CsRb3Au4 (space group R-3m) was studied in r²SCAN, where its magnetic moment equals 0.00 μB/formula unit. Within r²SCAN, SrY2O4 (space group Pnma) is found to have a net moment per formula unit of 0.00 μB. Within PBE, NbCr3N4 (space group P4/mmm, tetragonal) (remark: another spin order may be lower) is found to have a total spin moment of 7.82 μB/formula unit. Within r²SCAN, Na3Pu2VSe6 (space group C2/m) is found to have a net magnetic moment per formula unit of 12.0 μB. Within HSE06+D3, zirconium(IV) sulfide (space group P-3m1, trigonal) is found to have a magnetic moment of 0.00 μB per formula unit. Within PBE+U, MnLaF7 (space group P2_1, monoclinic) (remark: another spin order may be lower) is found to have a magnetic moment of 3.00 μB per formula unit. Within optB86b-vdW, KAc5Bi4S2 (space group P-3m1) is found to have a magnetic moment of 0.00 μB/formula unit. KBr2Cl (space group P4/mmm, tetragonal) was studied in r2SCAN+rVV10, where its total spin moment per formula unit equals 0.00 μB. TaMoCo8Al2 (space group P3m1) was studied in PBEsol (remark: another spin order may be lower), where its magnetic moment equals 2.70 μB/formula unit. Within PBEsol, PtPu (space group Cmcm, orthorhombic) (remark: other calculations of this phase find no net moment) is found to have a net moment per formula unit of 5.37 μB. GaNi2Ge3 (space group R3m, rhombohedral) was studied in r²SCAN, where its total magnetic moment per formula unit equals 0.00 μB. Ba3Au2Bi2 (space group R3m) was studied in r2SCAN+rVV10, where its total magnetic moment equals 0.00 μB per formula unit.